According to r²SCAN, orthorhombic Al3 Cu3 Ti2 (Pmmm) has a ρλ along the worst axis of 20.6 ×10⁻¹⁶ Ω m².

At the r²SCAN level, NpOsSi (Pnma) shows a ρλ along the worst axis of 98.1 ×10⁻¹⁶ Ω m².

According to r²SCAN, rhombohedral Mg2 Zn15 Zr2 (R-3m) has a ρλ along the worst axis of 26.4 ×10⁻¹⁶ Ω m².

At the r²SCAN level, V5W2Cr (I4/mmm) shows a ρλ along the worst axis of 6.18 ×10⁻¹⁶ Ω m².